crystal, symmetry, system, functional, remark, result
a-SbTe9, -, -, r²SCAN+rVV10, a learned potential made the glass, vibrational entropy (300 K) 6.27 k_B per atom; ZPE 15.9 meV/atom
TiCoCu, #107, -, PBEsol+DMFT, -, Sommerfeld coefficient 11.004 mJ/(mol K²)
CrCo2Ni9, #123, -, r²SCAN, -, energy above the ground-state hull 35 meV/atom; cohesive energy 4.54 eV per atom; electronic density of states at the Fermi level N(E_F) 1.09 per eV per atom; band-structure Sommerfeld coefficient γ_band 30.8 mJ/(mol K²); density ρ 8.95 g/cm³
L12 NbCo3, Pm-3m, -, PBEsol+DMFT, -, Sommerfeld coefficient 12.548 mJ/(mol K²)
SrYMgFeO6, #7, -, "harmonic phonons (r²SCAN, with PBEsol+U's Born charges)", -, "first phonon band gap edge ratio from r2SCAN (upper/lower, 1 when there is no gap) 1.04; r2SCAN ZPE 65.6 meV/atom; phonon entropy at 298 K calculated with r2SCAN 185 J/(mol K); isochoric heat capacity at 298 K from r2SCAN harmonic lattice dynamics 193 J/(mol K); r2SCAN harmonic volumetric specific heat at 298 K 2.88 MJ/(m³·K)"
La2Pd3AuSb4, #115, -, r²SCAN, -, energy above the ground-state hull 36 meV/atom; cohesive energy 4.25 eV per atom; electronic density of states at the Fermi level N(E_F) 0.32 per eV per atom; band-structure Sommerfeld coefficient γ_band 7.6 mJ/(mol K²); density ρ 9.08 g/cm³; DFT+SOC formation energy -0.876 eV per atom
RhNbO4, #109, -, r²SCAN, -, isochoric heat capacity C_V at T = 50 K 11.4 J/(mol K); isochoric heat capacity C_V at T = 100 K 39.0 J/(mol K); isochoric heat capacity C_V at T = 200 K 84.0 J/(mol K); isochoric heat capacity C_V at T = 298 K 109.8 J/(mol K); isochoric heat capacity C_V at T = 600 K 136.8 J/(mol K); isochoric heat capacity C_V at T = 1000 K 144.6 J/(mol K)
LaCoGe3(100) surface, #107, 6.5 Å thick, PBEsol+DMFT, -, Sommerfeld coefficient 5.930 mJ/(mol K²)